| Crystal | Space group | System | Method | Remark | Highest zone-center phonon frequency [cm⁻¹] |
|---|---|---|---|---|---|
| U4Re7Si6 | Im-3m, no. 229 | - | r²SCAN | without LO-TO splitting | 376 |
| CsCu2F3 | Immm, no. 71 | - | HSE | without LO-TO splitting | 468 |
| CsZnP | P6_3/mmc, no. 194 | - | GGA-PBEsol | without LO-TO splitting | 315 |
| Lu2TiO5 | C2/c, no. 15 | - | HSE | without LO-TO splitting | 729 |
| MgAl2Se4 | I-42m, no. 121 | - | GGA-PBEsol | without LO-TO splitting | 412 |
| BaCa2WN4 | Pmn2_1, no. 31 | - | r²SCAN | without LO-TO splitting | 897 |
| Ti2V3Ni | R-3m | - | HSE | without LO-TO splitting | 365 |
| Ti3Se2S4 | C2/m | at 1 GPa | rVV10 | without LO-TO splitting | 344 |
| Hf2Sn | I4/mmm, no. 139 | - | PET-OMAD-S (machine-learned potential) | without LO-TO splitting | 154 |
| BaSrAuSb | F-43m | - | MACE-MPA-0 (machine-learned potential) | without LO-TO splitting | 99 |
| SrGaSiH | P3m1 | - | SOGGA | doubtful: the differences between the cells may be largely numerical noise or rounding; without LO-TO splitting | 1098 |
| TmPd2Si2 | I4/mmm | - | r²SCAN | without LO-TO splitting | 467 |